formula  space group  theory  result
palladium  -  r2SCAN+D3  cell volume 58.80 Å³; number of atoms in the cell 4; volume per atom 14.70 Å³
KCu2TaS4  Ama2  r²SCAN  cell volume 757.8 Å³; number of atoms in the cell 32; volume per atom 23.68 Å³
SnTaGe₂  Pmc2₁, orthorhombic  PBEsol  cell volume (Z = 2) 172.9 Å³; volume per atom 21.61 Å³
HgZn₄Se₂Te₃  R3m, rhombohedral  PET-MAD-S 1.6+D3(BJ) (machine-learned potential)  cell volume (hexagonal axes) 810.6 Å³; number of formula units Z 3
Ba₄Fe₆O₁₂Te  I-43m, cubic  r2SCAN+U+rVV10  cell volume 976.6 Å³; number of atoms in the cell 46
CaFe₂Cl₆  C2/m, monoclinic  r2SCAN+U+rVV10  cell volume 425.0 Å³; number of atoms in the cell 18; volume per atom 23.61 Å³
BaScAuTe3  P21/m  PBEsol  cell volume (12 atoms) 354.7 Å³; volume per atom 29.56 Å³
zinc-blende ZnS  -  PET-MAD-S 1.6 (machine-learned potential)  cell volume (Z = 4) 156.7 Å³
Pb4BiSbBr2  Imma  PBEsol  cell volume 1045 Å³; number of atoms in the cell 32
KSn2Cl5  I4/mcm  r²SCAN  cell volume 905.9 Å³; number of formula units Z 4; volume per atom 28.31 Å³
Ca₃Tl₄Al₂  C2/m, monoclinic  PBEsol  cell volume 459.4 Å³; number of atoms in the cell 18
In₃Al₂N₂P₃  Imm2, orthorhombic  r2SCAN+D3(BJ)  cell volume 375.4 Å³; number of atoms in the cell 20